Simulation summary

| crystal | space group | case | theory | average volume per atom [Å^3/atom] |
|---|---|---|---|---|
| Mn3CoB4 | Pm | - | DFT (r2SCAN) | 8 |
| KBa$_2$NpS$_5$ | Immm | - | r2SCAN+rVV10 | 31 |
| Li$_2$CuBr$_4$ | C2/m | - | r2SCAN+U | 23 |
| MgIrZn$_2$ | Fm$\bar{3}$m | - | DFT (r2SCAN) | 14 |
| La$_3$Au$_2$Ge$_2$ | C2/m | - | DFT (r2SCAN) | 26 |
| W2GeSi3 | P4/mmm | - | DFT (PBEsol) | 14 |
| Ta$_3$Ir$_4$Al | P4/mmm | - | DFT (r2SCAN) | 15 |
| KHf$_2$PbO$_6$ | C2/c | - | DFT (r2SCAN) | 17 |
| C$_4$H$_6$Ag$_2$Mo$_4$N$_6$O$_{13}$ | P$\bar{1}$ | - | r2SCAN+rVV10 | 11 |
| BaSrTe2 | P4/mmm | -1% uniaxial strain along [001] | DFT (r2SCAN) | 41 |
| Na$_4$FeSbO$_6$ | C2 | - | r2SCAN+U | 11 |
| CaFeGe2O6 | P21/c | - | r2SCAN+U | 12 |